DFT results

[GGA-PBEsol] Sr2AgB2S6 in C2/m: cell volume = 456.5 Å³, number of atoms in the cell = 22
[GGA-PBEsol] CaNi2Si in Pmma: cell volume = 134.8 Å³, number of atoms in the cell = 8, volume per atom = 16.85 Å³
[r2SCAN+rVV10] Tl3NpSe4 in C2/c: cell volume = 1900 Å³, number of formula units Z = 8
[r2SCAN+rVV10] Ta2V2CrRh in P2/m: cell volume = 87.39 Å³, number of formula units Z = 1
[r2SCAN+rVV10] diantimony tritelluride (Sb2Te3) in C2/m: cell volume (20 atoms) = 665.2 Å³
[GGA-PBEsol] MgScCuZn in P-43m: cell volume (Z = 4) = 267.6 Å³, volume per atom = 16.73 Å³
[HSE] chalcopyrite zinc silicon diphosphide in I-42d: cell volume = 304.6 Å³, number of formula units Z = 4, volume per atom = 19.04 Å³
[r²SCAN] Nb3Te2 in I4/mmm: cell volume (10 atoms) = 233.2 Å³
[r²SCAN] IrPt3Sn8 in Pm-3m: cell volume = 267.1 Å³, number of atoms in the cell = 12, volume per atom = 22.26 Å³
[LDA] niobium(III) nitride (NbN) in I41md: cell volume (8 atoms) = 83.07 Å³
[HSE] Ag3Au5 in Amm2: cell volume (Z = 2) = 281.7 Å³
[GGA-PBE] In2AlGaO6 in R3: cell volume (hexagonal axes) = 331.2 Å³, number of formula units Z = 3